Cs2CdGe3S8 in P212121 by PBE0 -> cell volume V (56 atoms) 1757 Å³
Sn3GeO8 in Pmmm by DFT-PBEsol -> cell volume V (12 atoms) 138.6 Å³
TaV2Sn in P4/mmm by DFT-r2SCAN -> cell volume V 67.36 Å³, number of atoms in the cell 4, volume per atom 16.84 Å³
Lu3CuS3Te2 in P-62m by DFT (LDA) -> cell volume V 304.9 Å³, number of formula units Z 1, volume per atom 33.88 Å³
m-zirconium(IV) oxide by PET-OMat-S (machine-learned potential) -> cell volume V (12 atoms) 144.5 Å³
Fe2Rh3Au2P in Pbam by DFT-PBE -> cell volume V 233.0 Å³, number of formula units Z 2, volume per atom 14.56 Å³
InVNAs in R3m by PET-OMat-S (machine-learned potential) -> cell volume V (hexagonal axes) 216.6 Å³, number of atoms in the cell 12
ZrAg5Sb in P4/mmm by r2SCAN+SOC -> cell volume V (Z = 1) 144.6 Å³, volume per atom 20.65 Å³